Within r2SCAN meta-GGA, Pt₂ZnIn₂Sn [#115] is found to have a total magnetic moment of 0.00 μB/formula unit.
GaSn3I5BrCl3 [P-3] was studied in HSE06+D3, where its net moment per formula unit equals 0.00 μB.
CaZnS₂ [#33] was studied in r2SCAN meta-GGA, where its net moment per formula unit equals 0.00 μB.
sodium bis(oxalato)borate [#63] was studied in r2SCAN meta-GGA, where its net moment equals 0.00 μB/formula unit.